Q: What does r²SCAN+rVV10 give for NaNO (P2$_1$/c)?
A: The net magnetic moment is 0.00 μB per formula unit.